trigonal SSeSn (P-3m1) by MACE-MPA-0+D3(BJ) (machine-learned potential) → unit cell volume (6 atoms) 144.2 Å³, volume per atom 24.04 Å³
tetragonal Fe-Co-Ni compound FeCoNi2 (I4/mmm) by PET-OMat-S (machine-learned potential) → unit-cell volume 88.16 Å³, number of atoms in the cell 8, volume per atom 11.02 Å³
monoclinic Bi2Ge2Te5 (Cm) by PET-OMat-S (machine-learned potential) → unit-cell volume (Z = 2) 615.1 Å³
CaB2SnO6 (R-3c) by GGA-PBEsol → volume of the conventional unit cell (hexagonal axes) 664.2 Å³, number of atoms in the cell 60
orthorhombic SrCu2O3 (strontium copper oxide) (Cmmm) by BEEF-vdW → unit cell volume (12 atoms) 167.8 Å³
cubic Br3ClSr2 (Pn-3m) by r²SCAN+rVV10 → cell volume 382.8 Å³, number of atoms in the cell 12
rhombohedral BiNi2TiO6 (bismuth nickel titanium oxide) (R-3) by r²SCAN+U+rVV10 → unit cell volume (hexagonal axes) 1351 Å³, number of formula units Z 12, volume per atom 11.26 Å³
Ti2NbPt (Fm-3m) by OFR2 → unit cell volume 250.2 Å³, number of atoms in the cell 16
trigonal RbLiPtF6 (rubidium lithium platinum fluoride) (P312) by PET-MAD-S 1.6 (machine-learned potential) → volume of the unit cell (9 atoms) 147.9 Å³
WCr7 (P2/m) by PET-OMat-S (machine-learned potential) → unit cell volume (8 atoms) 98.17 Å³, volume per atom 12.27 Å³
W2IrPt (Pmmm) by PET-OMat-S (machine-learned potential) → cell volume V 61.51 Å³, number of atoms in the cell 4
trigonal PbZn5S6 (lead zinc sulfide) (P3m1) by r2SCAN meta-GGA → unit cell volume 258.0 Å³, number of formula units Z 1, volume per atom 21.50 Å³
tetragonal Pb2HgH6 (lead mercury hydride) (I4/mmm) by PET-OMAD-S (machine-learned potential) → unit cell volume 218.8 Å³, number of atoms in the cell 18
trigonal Co-Ni-Cu compound Co2NiCu2 (P3m1) by EAM (force field) → unit cell volume 114.2 Å³, number of atoms in the cell 10
spinel Cr2MgO4 by HSE06 hybrid DFT → conventional cell volume (56 atoms) 576.8 Å³
beta-Al2TiO5 (Cmcm) by r2SCAN meta-GGA → volume of the conventional unit cell (32 atoms) 324.7 Å³
tetragonal CLi2N2 (I4/mmm) by r²SCAN+rVV10 → unit cell volume (Z = 2) 115.0 Å³, volume per atom 11.50 Å³
Ti2InN (P-3m1) by r2SCAN meta-GGA → conventional cell volume 232.5 Å³, number of formula units Z 4
cubic Li-Mg-Pt-Sn compound LiMgPtSn (F-43m) by GGA-PBEsol → volume of the conventional unit cell (16 atoms) 264.1 Å³
HfZrO4 (hafnium zirconium oxide) (I4_1/a) by PET-MAD-S 1.6 (machine-learned potential) → cell volume V (24 atoms) 269.0 Å³
monoclinic AlBiS2 (aluminum bismuth sulfide) (P2/c) by OFR2 → unit cell volume 172.8 Å³, number of formula units Z 2
Ca2CoSi2O7 (P-421m) by PBE+U → cell volume V 315.8 Å³, number of atoms in the cell 24
BeZrN2 (P3m1) by r2SCAN meta-GGA → unit cell volume 42.56 Å³, number of atoms in the cell 4, volume per atom 10.64 Å³
trigonal Ga2SeTe (P3m1) by PBE+D3(BJ) → unit cell volume (16 atoms) 435.0 Å³
hexagonal STe3Zr4 (P-6m2) by r2SCAN meta-GGA → cell volume (8 atoms) 181.9 Å³, volume per atom 22.74 Å³
orthorhombic SrCdHf2O6 (strontium cadmium hafnium oxide) (Pmc2_1) by r2SCAN meta-GGA → volume of the conventional unit cell 260.8 Å³, number of atoms in the cell 20
cubic BN3Ti4 (Pm-3m) by GGA-PBEsol → unit cell volume 77.25 Å³, number of atoms in the cell 8
rhombohedral NaPaO3 (sodium protactinium oxide) (R-3) by r2SCAN meta-GGA → unit cell volume (hexagonal axes) 470.7 Å³, number of formula units Z 6
hexagonal HLuO2 (P6_3/mmc) by GGA-PBE → unit cell volume (8 atoms) 93.92 Å³
orthorhombic Zr-Nb-Al compound ZrNbAl6 (Cmmm) by DFT-LDA → unit-cell volume (Z = 2) 258.2 Å³, volume per atom 16.14 Å³
BaIrNiAu (R3m) by HSE06 hybrid DFT → unit-cell volume (hexagonal axes, Z = 3) 276.4 Å³
trigonal SrTiO3 (strontium titanium oxide) (P3m1) by GGA-PBE → cell volume V (5 atoms) 64.11 Å³